Compound; Symmetry; Method; Result
AcOBr; P4/nmm; r2SCAN+rVV10; "unit cell volume (6 atoms) 138.1 Å³; volume per atom 23.01 Å³"
Hf₂ZnMgO₆; R3, #146; DFT-LDA; "unit cell volume (hexagonal axes) 331.8 Å³; number of formula units Z 3"
Sr3Mg2Ag2As4; P-3m1; r2SCAN meta-GGA; unit cell volume (Z = 1) 275.8 Å³
IrCo₂V₃; C2/m, #12; vdW-DF3-opt2; unit cell volume (Z = 2) 146.3 Å³
Li7Cu2Ga; Imma; r2SCAN meta-GGA; unit cell volume (Z = 4) 595.2 Å³
InBr (indium(I) bromide); Cmcm, #63; DFT (PBEsol); "unit cell volume 240.0 Å³; number of formula units Z 4"
SrGe₂ (strontium digermanide); P3̄m1, #164; WC; "unit cell volume (3 atoms) 75.58 Å³; volume per atom 25.19 Å³"
AgScBaTe₂Se; Cmcm, #63; r2SCAN+D3(BJ)-ATM; unit cell volume (Z = 4) 683.5 Å³
Ge4SeTe3; Cmmm; HSE06 hybrid DFT; "unit cell volume 405.6 Å³; number of formula units Z 2; volume per atom 25.35 Å³"
ZnHf; Pm3̄m, #221; r2SCAN meta-GGA; "unit cell volume 35.14 Å³; number of formula units Z 1"
Mo2RhNi; P4/mmm; r2SCAN meta-GGA; unit cell volume (Z = 1) 54.94 Å³
In₂B₃N₅; I4̄m2, #119; SCAN+rVV10; "unit cell volume 180.3 Å³; number of atoms in the cell 20"